Simulation summary

Task: estimate the DFT-r2SCAN result for MnCuAl (P4/nmm).
Answer: total spin moment 0.00 μB/formula unit

Q: What does DFT-r2SCAN give for trigonal Mg5CaSb4 (#164)?
A: The net moment m per formula unit is 0.00 Bohr magnetons.

Q: What does DFT-PBE give for orthorhombic Pt2RbGe2 (#69)?
A: The magnetic moment is 0.00 μB/formula unit.

Q: What does DFT-r2SCAN give for tetragonal FeNb5 (#123) (remark: other calculations of this phase find no net moment)?
A: The magnetic moment is 0.61 μB/formula unit.

Q: What does DFT-r2SCAN give for pseudowollastonite-type strontium germanate (#15)?
A: The total magnetic moment per formula unit is 0.00 μB.

Task: estimate the r2SCAN+U result for monoclinic Mn3Ni2F10 (#12) (remark: the magnetic order is undecided).
Answer: total spin moment 0.00 μB per formula unit

Task: estimate the DFT-r2SCAN result for orthorhombic V3Ga2O8 (#64).
Answer: total magnetic moment 0.00 μB per formula unit

Task: estimate the OFR2 result for monoclinic WCrN2 (#8).
Answer: magnetic moment per formula unit 0.00 μB

Task: estimate the r2SCAN+rVV10 result for ScMgIn (P63/mmc).
Answer: total spin moment per formula unit 0.00 μB

Q: What does PBEsol+SOC give for tetragonal GaCo4Hf3 (#123) (remark: another spin order may be lower)?
A: The net magnetic moment is 1.47 μB per formula unit.

Q: What does DFT-PBEsol give for rhombohedral CoCrLiIO6 (#146) (remark: another spin order may be lower)?
A: The total spin moment per formula unit is 3.0 μB.

Task: estimate the r2SCAN+U+rVV10 result for orthorhombic Fe3(PO4)(OH)6·3H2O (#36).
Answer: total spin moment 5.00 μB/formula unit

Q: What does OFR2 give for rhombohedral VNiCo4S8 (#160) (remark: other calculations of this phase find no net moment)?
A: The net magnetic moment is 2.73 μB/formula unit.

Task: estimate the DFT-HSE06 result for tetragonal Cu2LaO4 (#88) (remark: other calculations of this phase find no net moment).
Answer: magnetic moment 1.00 μB per formula unit

Q: What does DFT-r2SCAN give for cubic nickel diarsenide?
A: The magnetic moment per formula unit is 0.00 μB.

Q: What does DFT-r2SCAN give for HfNiSb (F-43m)?
A: The total magnetic moment is 0.00 μB per formula unit.

Task: estimate the DFT-r2SCAN result for tetragonal VFeSr2O6 (#123) (remark: other calculations of this phase find no net moment).
Answer: total magnetic moment 3.97 μB per formula unit

Q: What does DFT-r2SCAN give for Y2PtSn6 (Cmmm)?
A: The total magnetic moment is 0.00 μB/formula unit.

Task: estimate the DFT-HSE06 result for monoclinic MgCa3Ge2Te2O14 (#12).
Answer: total spin moment 0.00 μB/formula unit

Task: estimate the DFT-r2SCAN result for cubic ZnMgC (#216).
Answer: magnetic moment per formula unit 0.00 μB

Task: estimate the rMS-RPBEl result for hexagonal Mn3P (#182) (remark: not the ground state; doubtful: the cells may be in different spin or electronic states, so their differences needn't come from the stated change).
Answer: magnetic moment per formula unit 6.26 μB

Task: estimate the r2SCAN+U result for tetragonal MoGaO4 (#109).
Answer: magnetic moment 0.00 μB per formula unit

Task: estimate the DFT-r2SCAN result for AgHg2PO4 (Pbam).
Answer: magnetic moment 0.00 μB per formula unit

Q: What does DFT-r2SCAN give for tetragonal HoSb2O4Cl (#123) (remark: another spin order may be lower)?
A: The net magnetic moment is 4.0 μB per formula unit.

Q: What does r2SCAN+U give for monoclinic MnNaP2O7 (#4)?
A: The total magnetic moment is 4.00 μB per formula unit.

Q: What does LDA+U give for PbMnBr4 (P2/m) (remark: another spin order may be lower)?
A: The total magnetic moment is 5.00 μB per formula unit.

Q: What does DFT-r2SCAN give for ThN (P-6m2)?
A: The magnetic moment is 0.4 μB per formula unit.

Task: estimate the DFT-r2SCAN result for orthorhombic beryllium silicon nitride (BeSiN2) (#26).
Answer: net magnetic moment 0.00 μB/formula unit

Q: What does DFT-r2SCAN give for tetragonal Al2CuMn (#123)?
A: The total spin moment is 0.00 μB per formula unit.

Q: What does DFT-r2SCAN give for orthorhombic NiBaAs (#64)?
A: The magnetic moment is 0.00 μB/formula unit.

Task: estimate the DFT-r2SCAN result for AgCo8 (I4/mmm) (remark: another spin order may be lower).
Answer: magnetic moment 14.24 μB/formula unit

Task: estimate the r2SCAN+rVV10 result for orthorhombic GaAgTeSe (#24).
Answer: net moment m per formula unit 0.00 Bohr magnetons